{"compound": "amorphous Y0.6Sr0.4O1.15N0.1", "method": "r2SCAN", "remark": "a learned potential made the glass", "static dielectric constant": 17.096}
{"compound": "amorphous InGaZnO4", "system": "O vacancy, mean over sites", "method": "HSE06", "remark": "this method missed its lab check; a learned potential made the glass; only 2 of 12 sites gave a value", "vertical charge transition level above the VBM, charge +1 to 0 [eV]": 3.03, "vertical transition level (+1 → 0), depth below the conduction band minimum [eV]": -0.33, "vertical charge transition level above the VBM, charge -2 to -1 [eV]": 2.40, "vertical transition level (-2 → -1), depth below the conduction band minimum [eV]": 0.33}
{"compound": "Ac2BiHO", "space_group": "I-4m2", "method": "r2SCAN", "imaginary dielectric function ε2 (interband only) at 3 eV": 9.4, "imaginary dielectric function ε2 (interband only) at 5 eV": 7.2}
{"compound": "Ca4GeTe5", "space_group": "I4/mmm", "method": "PET-OMAD-S (machine-learned potential)", "lowest Γ-point phonon frequency excluding acoustic modes (imaginary reported as negative) [cm⁻¹]": -97.12}
{"compound": "STeZn2", "space_group": "Cm", "method": "r2SCAN", "minimum Zn–S interatomic distance [Å]": 2.33, "minimum Zn–Te interatomic distance [Å]": 2.60}
{"compound": "OSc2Zn", "space_group": "R3m", "system": "lattice fixed to that of MgSc2O", "method": "r2SCAN", "lowest Γ-point phonon frequency excluding acoustic modes (imaginary reported as negative) [cm⁻¹]": 81.93}
{"compound": "LaMnSe3", "space_group": "P21/c", "method": "r²SCAN+rVV10", "total magnetic moment per atom [μ_B/atom]": 0.00}
{"compound": "Ca2Pd2Ag", "space_group": "Immm", "method": "r2SCAN", "nearest-neighbour Pd–Pd distance [Å]": 2.68, "minimum Pd–Ag interatomic distance [Å]": 2.73, "minimum Ca–Pd interatomic distance [Å]": 2.95}
{"compound": "a-La0.7Ba0.3O1.16N0.13–GaN interface", "method": "r²SCAN with hybrid band edges", "remark": "a learned potential made the glass", "ΔEv (barrier for holes from the semiconductor into the insulator) [eV]": -0.754}
{"compound": "ILi6O5P", "space_group": "F-43m", "system": "+3% (001) biaxial strain, out-of-plane dimension fixed", "method": "r2SCAN", "calculated lowest direct band-gap energy E_dir [eV]": 5.853}
{"compound": "Ag2Cu", "space_group": "P63/mmc", "method": "r2SCAN", "ab-plane electron-phonon resistivity at 300 K [μΩ·cm]": 3.527, "c-axis electron-phonon resistivity at 300 K [μΩ·cm]": 3.606, "EPC constant λ": 0.251, "electron mean free path (EMFP) at 300 K [nm]": 24.26}
{"compound": "AlF5Mg(010)", "space_group": "Immm", "system": "F termination above MgAlF3", "method": "r2SCAN", "change in distance of the outermost F atoms from the slab midplane on relaxation [Å]": 0.07}
{"compound": "In4Sn3O12", "space_group": "P1", "method": "r2SCAN", "G [GPa]": 68.4, "elastic modulus [GPa]": 183, "Poisson's ratio ν": 0.33, "density [g/cm³]": 7.24, "B [GPa]": 183, "universal anisotropy factor AU": 0.71, "measured": "In4Sn3O12 (rhombohedral, R-3): density 7.303 g/cm³ (calculated from X-ray cell)"}
{"compound": "trigonal LiNbO3", "method": "AM05", "shear modulus (isotropic average) [GPa]": 60.9, "Young's modulus (isotropic average) [GPa]": 153, "isotropic Poisson's ratio": 0.259, "elastic modulus C11 [GPa]": 188, "elastic modulus C12 [GPa]": 54.6, "elastic modulus C13 [GPa]": 62.2, "measured": "shear modulus 68 GPa, Young's modulus 170 GPa, Poisson's ratio 0.25, C11 198 GPa (single crystal), C12 53 GPa (single crystal, constant field), C13 75 GPa (trigonal, single crystal, 293 K, ultrasonic)"}
{"compound": "BiLaSbY", "space_group": "R3m", "system": "under uniaxial strain of -2% in the [11-20] direction", "method": "r2SCAN", "mean atomic volume [Å3/atom]": 33.1}
{"compound": "Hg2ZnTe3", "space_group": "Cc", "system": "F on Te's site, site 4a at 0.12 0.43 0.36, in the growth that favours it most", "method": "r²SCAN+rVV10 with HSE06 band edges", "remark": "further charges may be stable", "formation energy in the +1 charge state with the Fermi level at the valence band maximum [eV]": 1.01, "formation energy in the -1 charge state with the Fermi level at the valence band maximum [eV]": 2.14}